At the DFT (r2SCAN) level, AuCoS₂ (R-3m, no. 166) shows a gap slope with pressure of -10.6 meV/GPa, a computed gap slope with log volume of 1.16 eV, a computed least direct gap slope with log volume of -0.37 eV and a hydrostatic bulk modulus of 110 GPa.
At the DFT (r2SCAN) level, Ba2P2TeO9 (P-1) shows a bulk modulus of 54 GPa.
According to r2SCAN+rVV10, an I-42d CdSnP₂ (110)/F-43m InP (110) stack (remark: not checked against measurements) has a valence offset (film less substrate) of 0.05 eV and a conduction offset (film less substrate) of -0.17 eV.
According to DFT (r2SCAN), B₂BaHfO₆ (R-3c, no. 167) (at 300 K) has a median free path (heat carriers) of 5.3 nm, a median speed (heat carriers) of 2.1 km/s and a median lifetime (heat carriers) of 2.8 ps.
According to DFT (r2SCAN), Ag₄AlGa₃Se₈ (C2, no. 5) (on the lattice of Ag4AlGa3S8) (remark: doubtful: the cells may differ in a second way, such as a distortion that only some of them made, so their differences needn't come from the stated change) has a hole mass (harmonic mean over directions) of 0.398 m_e.
According to DFT (r2SCAN), AlHO₄Si (P2₁/c, no. 14) has an electron density of states mass of 0.42 m_e, an effective density of conduction states at 300 K of 6.9e+18 per cm³, a distance to the next conduction band of 2.28 eV, a hole mass of 2.6 m_e, a hole density of states mass of 3.5 m_e and an effective density of valence states at 300 K of 1.6e+20 per cm³.
At the DFT (r2SCAN) level, H₉Mn₂Rb₃ (R-3c, no. 167) shows a mean Bader charge (Rb) of 0.82 e, a mean Bader charge (Mn) of 1.14 e and a mean Bader charge (H) of -0.53 e.
According to DFT (r2SCAN), Nb3Tc (Fm-3m) has a computed band gap of 0.00 eV.
According to r2SCAN with HSE06 band edges, the point defect K_Ba in Al₄BaS₇ (Pmn2₁, no. 31) has a zero phonon line (electron capture at charge 0) of 3.27 eV, a relaxation energy (electron capture at charge 0) of 0.60 eV, a mean phonon energy (electron capture at charge 0) of 41 meV, a lower bound on the Huang Rhys factor (electron capture at charge 0) of 14.6, a classical barrier to nonradiative capture (electron capture at charge 0) of 2.95 eV and an emission peak if radiative (electron capture at charge 0) of 2.67 eV.
According to r2SCAN+rVV10, Pm-3m Ca₃SnO (110) with an I4/mcm Ta₂Si (101) overlayer (remark: this method failed a lab check: work of separation) has a work of separation of 1.48 J/m².
According to DFT (r2SCAN), N₃Sr₂Ta (C2/c, no. 15) has a mean linear thermal expansion at 300 K of 9.9 ppm/K, a mean linear thermal expansion from 300 to 1000 K of 10.7 ppm/K, a fully quasi harmonic thermal expansion at 300 K of 10.5 ppm/K, a mean Gruneisen parameter at 300 K of 1.14, a thermal pressure at 300 K of 2.2 MPa/K and a zero point swelling of 0.51 % of volume.
At the hybrid DFT (HSE06) level, Yb2(C3H2O6)3·6H2O (R32) shows a computed band gap of 4.22 eV.
At the PET-OMat-S (machine-learned potential) level, AgAl₄LaS₈ (R3m, no. 160) shows a lowest optical phonon at the zone centre (negative if imaginary) of 30.56 cm⁻¹.
At the DFT (r2SCAN) level, Ge₃PbSi₂ (C222₁, no. 20) shows a lattice constant a of 5.804 Å, a lattice constant b of 17.28 Å, a lattice constant c of 5.775 Å, a density of 5.518 g/cm³ and a mean distance to the nearest neighbour of 2.455 Å.
According to r2SCAN+rVV10, the point defect V_Mn (q = 0) in C₄H₂₀MnN₄Te₂ (C2/c, no. 15) (Mn-rich) has a defect formation energy of 3.11 eV.
According to DFT (r2SCAN), Zr2Ti2Co (C2/m) has a resistivity times mean free path along worst axis of 29.6 ×10⁻¹⁶ Ω m².